Hg2Mg4SeTe5 (P3m1) / SOGGA / unit cell volume: 389.6 Å³ / number of formula units Z: 1
Ag2Zn2S3 (F222, orthorhombic) / r2SCAN+rVV10 / cell volume (28 atoms): 566.2 Å³
yttrium orthocobaltite (YCoO3) (Cc, monoclinic) / r2SCAN meta-GGA / volume of the conventional unit cell (Z = 12): 736.2 Å³ / volume per atom: 12.27 Å³
ScSiCl (P4/nmm, tetragonal) / r2SCAN meta-GGA / unit-cell volume (Z = 2): 115.0 Å³
InAlGaP2As (C2, monoclinic) / r2SCAN meta-GGA / cell volume V (24 atoms): 548.9 Å³ / volume per atom: 22.87 Å³
LaBi3In4O12 (Pm, monoclinic) / r2SCAN meta-GGA / volume of the unit cell (20 atoms): 277.6 Å³
Ru2ZnGa4Ge (P42/m, tetragonal) / HSE06 hybrid DFT / unit-cell volume (Z = 2): 278.7 Å³ / volume per atom: 17.42 Å³
TiSn2O6 (P42/mnm) / r2SCANh / volume of the conventional unit cell: 205.4 Å³ / number of formula units Z: 2
orthorhombic perovskite barium titanium oxide / MACE-MPA-0 (machine-learned potential) / volume of the conventional unit cell (10 atoms): 134.9 Å³
Mg3Au4 (R-3, rhombohedral) / r2SCAN meta-GGA / cell volume V (hexagonal axes): 736.7 Å³ / number of formula units Z: 6 / volume per atom: 17.54 Å³
AcMgPbI (R-3m) / r2SCAN+rVV10 / unit cell volume (hexagonal axes): 898.8 Å³ / number of atoms in the cell: 24
Cr(BF4)F (C2, monoclinic) / r2SCAN+rVV10 / unit cell volume: 160.4 Å³ / number of atoms in the cell: 14 / volume per atom: 11.46 Å³